When valence-band holes in fergusonite YNbO₄ is calculated with r2SCAN + SOC, the highest power factor over relaxation time (with a coefficient of at least 100 microvolt per K, 300 K) is 9.8 ×10¹⁰ W/(m K² s).
When n-type carriers in α-BaZrF₆ is calculated with HSE06 + SOC (remark: The electrons are so heavy that they may hop rather than move in bands, which the calculation assumes), the highest power factor over relaxation time (300 K) is 5.3 ×10¹⁰ W/(m K² s), the highest power factor over relaxation time (600 K) is 6.0 ×10¹⁰ W/(m K² s) and the highest power factor over relaxation time (900 K) is 5.5 ×10¹⁰ W/(m K² s).
When n-type carriers in half-Heusler TaCoSn is calculated with HSE06 + SOC, the highest power factor over relaxation time (300 K) is 12 ×10¹⁰ W/(m K² s), the highest power factor over relaxation time (600 K) is 34 ×10¹⁰ W/(m K² s) and the highest power factor over relaxation time (900 K) is 63 ×10¹⁰ W/(m K² s).
When valence-band holes in hexagonal Ga₂S₃ in P6₁ is calculated with HSE06 + SOC, the highest power factor over relaxation time (300 K) is 10 ×10¹⁰ W/(m K² s), the highest power factor over relaxation time (600 K) is 18 ×10¹⁰ W/(m K² s) and the highest power factor over relaxation time (900 K) is 20 ×10¹⁰ W/(m K² s).
We ran HSE06 + SOC on n-type carriers in Ga₂Te₃ in Imm2 and found that its highest power factor over relaxation time (300 K) is 15 ×10¹⁰ W/(m K² s), its highest power factor over relaxation time (600 K) is 50 ×10¹⁰ W/(m K² s) and its highest power factor over relaxation time (900 K) is 90 ×10¹⁰ W/(m K² s).
We ran HSE06 + SOC on holes in Bi2(SO4)3 in C2/c and found that its highest power factor over relaxation time (300 K) is 15 ×10¹⁰ W/(m K² s).
We ran r2SCAN + SOC on n-type carriers in Sc₂Rh₅GeB₂ in P4/mbm (remark: The undoped crystal's own electrons and holes change the coefficient by 10 μV/K or more up to 10²¹ per cm³ at 300 K, up to 10²¹ at 600 K and up to 10²¹ at 900 K, and the second set's often at heavier doping and lower temperature too. Those values hang on the overlap, and on giving electrons and holes the same relaxation time. r2SCAN can close a real gap. HSE06 gives these bands no gap) and found that its highest power factor over relaxation time (300 K) is 2.9 ×10¹⁰ W/(m K² s), its highest power factor over relaxation time (600 K) is 9.9 ×10¹⁰ W/(m K² s) and its highest power factor over relaxation time (900 K) is 20 ×10¹⁰ W/(m K² s).
We ran HSE06 + SOC on n-type carriers in K₂Na(NH₂)₃ in P4₂/m and found that its highest power factor over relaxation time (300 K) is 2.9 ×10¹⁰ W/(m K² s), its highest power factor over relaxation time (600 K) is 8.2 ×10¹⁰ W/(m K² s) and its highest power factor over relaxation time (900 K) is 15 ×10¹⁰ W/(m K² s).